Calculated properties

r2SCAN+rVV10 run on Pnma SrRuO3(100) on Fm-3m CaF2(110) (remark: this method failed a lab check: work of separation) finished: work of separation (WoS) = 1.11 J/m2
r2SCAN+rVV10 run on BaGeO3 (001) covered by Nb4AlC3 (0001) (remark: this method failed a lab check: work of separation) finished: work of separation (WoS) = 1.08 J/m2
r2SCAN+rVV10 run on Nb4AlC3 (0001) covered by In (101) finished: work of separation (WoS) = 3.20 J/m2, smallest cross-interface atomic separation = 2.97 Å, contact potential across the interface = -0.622 eV
r2SCAN+rVV10 run on Cu(111) on Y2SiO5(001) (X2 oxyorthosilicate structure) (remark: this method failed a lab check: a work of adhesion's change between two substrates) finished: interfacial cleavage energy = 0.910 J/m2, work of adhesion (lesser of the work of separation and twice the metal surface energy) = 0.912 J/m2, Young's contact angle = 121 deg
r2SCAN+rVV10 run on Au (001)–TaB (111) interface finished: interfacial cleavage energy = 3.21 J/m2, work of adhesion (lesser of the work of separation and twice the metal surface energy) = 2.79 J/m2, Young's contact angle = 0 deg, separation between the metal and substrate slabs = 1.96 Å
r2SCAN+rVV10 run on Fd-3m Bi2Ir2O7(110) on Pm-3m BaZrO3(110) (remark: this method failed a lab check: work of separation) finished: work of separation (WoS) = 1.47 J/m2
r2SCAN+rVV10 run on Pm-3m TmIn3(100) on Fm-3m Cu(100), fit 2 finished: work of separation (WoS) = 2.50 J/m2, smallest cross-interface atomic separation = 2.52 Å, contact potential across the interface = -0.969 eV
r2SCAN+rVV10 run on Cu (001)–zinc blende-structured SiC (110) interface (remark: this method failed its lab check) finished: interfacial cleavage energy = 2.94 J/m2, work of adhesion (lesser of the work of separation and twice the metal surface energy) = 2.94 J/m2, Young's contact angle = 63 deg; vs measured: Cu on SiC: work of adhesion 0.344 J/m² (ceramic, 1408 K, liquid metal, SiC hot-pressed with small B4C addition)
r2SCAN+rVV10 run on Ga2Se3 (010) covered by CuAlS2 (110) finished: work of separation (WoS) = 1.24 J/m2, smallest cross-interface atomic separation = 2.29 Å, interface dipole (ID) = 0.732 eV
r2SCAN+rVV10 run on Pd (100) covered by ZrAl3 (001) finished: work of separation (WoS) = 5.99 J/m2, smallest cross-interface atomic separation = 2.50 Å, contact potential across the interface = -1.00 eV
r2SCAN+rVV10 run on F-43m ZnS(110) on P21/c TaON(100) finished: work of separation (WoS) = 0.341 J/m2, smallest cross-interface atomic separation = 2.09 Å, interface dipole (ID) = 0.372 eV
r2SCAN+rVV10 run on Ir(001) on B-ended TiB2(0001) (aluminium diboride structure) finished: interfacial cleavage energy = 5.58 J/m2, work of adhesion (lesser of the work of separation and twice the metal surface energy) = 5.58 J/m2, Young's contact angle = 55 deg, separation between the metal and substrate slabs = 1.92 Å